DFT results

When orthorhombic La3SbN2 (Pmmn, #59) is calculated with HSE06+SOC, the equilibrium electron-hole pair density of the undoped crystal at 300 K is 7.1e+16 cm⁻³, the equilibrium electron-hole pair density of the undoped crystal at 600 K is 2.1e+18 cm⁻³ and the equilibrium electron-hole pair density of the undoped crystal at 900 K is 8.5e+18 cm⁻³.
When monoclinic LaAsP4 (P21/m, #11) is calculated with r2SCAN+SOC (remark: The undoped crystal's own electrons and holes change the coefficient by 10 μV/K or more up to 10¹⁸ per cm³ at 300 K, up to 10¹⁹ at 600 K and up to 10²⁰ at 900 K, and the second set's often at heavier doping and lower temperature too. Those values, of which some even have their sign reversed, hang on the gap, and on giving electrons and holes the same relaxation time. r2SCAN usually makes a gap too narrow. HSE06 gives these bands a gap of 0.63 eV), the equilibrium electron-hole pair density of the undoped crystal at 300 K is 1.2e+17 cm⁻³, the equilibrium electron-hole pair density of the undoped crystal at 600 K is 5.2e+18 cm⁻³ and the equilibrium electron-hole pair density of the undoped crystal at 900 K is 2.4e+19 cm⁻³.
We ran r2SCAN+SOC on NdPt3B (P4mm) (remark: The undoped crystal's own electrons and holes change the coefficient by 10 μV/K or more up to 10²¹ per cm³ at 300 K, up to 10²¹ at 600 K and up to 10²¹ at 900 K, and the second set's often at heavier doping and lower temperature too. Those values, of which some even have their sign reversed, hang on the overlap, and on giving electrons and holes the same relaxation time. r2SCAN can close a real gap. In the DFT code and without spin-orbit coupling, HSE06 gives these bands no gap) and found that its equilibrium electron-hole pair density of the undoped crystal at 300 K is 1.9e+21 cm⁻³, its equilibrium electron-hole pair density of the undoped crystal at 600 K is 2e+21 cm⁻³ and its equilibrium electron-hole pair density of the undoped crystal at 900 K is 2e+21 cm⁻³.
When monoclinic AgAuTe4 (silver gold telluride) (P2/c, #13) is calculated with r2SCAN+SOC (remark: The undoped crystal's own electrons and holes change the coefficient by 10 μV/K or more up to 10²⁰ per cm³ at 300 K, up to 10²⁰ at 600 K and up to 10²⁰ at 900 K, and the second set's often at heavier doping and lower temperature too. Those values, of which some even have their sign reversed, hang on the overlap, and on giving electrons and holes the same relaxation time. r2SCAN can close a real gap. HSE06 gives these bands a gap of 0.05 eV), the equilibrium electron-hole pair density of the undoped crystal at 300 K is 2.9e+19 cm⁻³, the equilibrium electron-hole pair density of the undoped crystal at 600 K is 5.9e+19 cm⁻³ and the equilibrium electron-hole pair density of the undoped crystal at 900 K is 1.2e+20 cm⁻³.
We ran r2SCAN+SOC on tetragonal Ba5Hf4S13 (barium hafnium sulfide) (I4/mmm, #139) (remark: The undoped crystal's own electrons and holes change the coefficient by 10 μV/K or more up to 10¹⁹ per cm³ at 900 K, and the second set's often at heavier doping and lower temperature too. Those values hang on the gap, and on giving electrons and holes the same relaxation time. r2SCAN usually makes a gap too narrow. HSE06 gives these bands a gap of 1.37 eV) and found that its equilibrium electron-hole pair density of the undoped crystal at 600 K is 1.7e+16 cm⁻³ and its equilibrium electron-hole pair density of the undoped crystal at 900 K is 5.5e+17 cm⁻³.
When tetragonal intermetallic Ba5Sn3 (I4/mcm, #140) is calculated with r2SCAN+SOC (remark: The undoped crystal's own electrons and holes change the coefficient by 10 μV/K or more up to 10²⁰ per cm³ at 300 K, up to 10²⁰ at 600 K and up to 10²¹ at 900 K, and the second set's often at heavier doping and lower temperature too. Those values hang on the overlap, and on giving electrons and holes the same relaxation time. r2SCAN can close a real gap. HSE06 gives these bands no gap), the equilibrium electron-hole pair density of the undoped crystal at 300 K is 1.3e+20 cm⁻³, the equilibrium electron-hole pair density of the undoped crystal at 600 K is 2.1e+20 cm⁻³ and the equilibrium electron-hole pair density of the undoped crystal at 900 K is 3.3e+20 cm⁻³.
We ran r2SCAN+SOC on Pd5ZnSe (P4/mmm) (remark: The undoped crystal's own electrons and holes change the coefficient by 10 μV/K or more up to 10²¹ per cm³ at 300 K, up to 10²¹ at 600 K and up to 10²¹ at 900 K, and the second set's often at heavier doping and lower temperature too. Those values hang on the overlap, and on giving electrons and holes the same relaxation time. r2SCAN can close a real gap. HSE06 gives these bands no gap) and found that its equilibrium electron-hole pair density of the undoped crystal at 300 K is 1.3e+21 cm⁻³, its equilibrium electron-hole pair density of the undoped crystal at 600 K is 1.4e+21 cm⁻³ and its equilibrium electron-hole pair density of the undoped crystal at 900 K is 1.6e+21 cm⁻³.
When trigonal Sn2Sb2Te5 (P-3m1, #164) is calculated with r2SCAN+SOC (remark: The undoped crystal's own electrons and holes change the coefficient by 10 μV/K or more up to 10¹⁹ per cm³ at 300 K, up to 10²⁰ at 600 K and up to 10²⁰ at 900 K, and the second set's often at heavier doping and lower temperature too. Those values hang on the overlap, and on giving electrons and holes the same relaxation time. r2SCAN can close a real gap), the equilibrium electron-hole pair density of the undoped crystal at 300 K is 1.4e+19 cm⁻³, the equilibrium electron-hole pair density of the undoped crystal at 600 K is 4.9e+19 cm⁻³ and the equilibrium electron-hole pair density of the undoped crystal at 900 K is 1.1e+20 cm⁻³.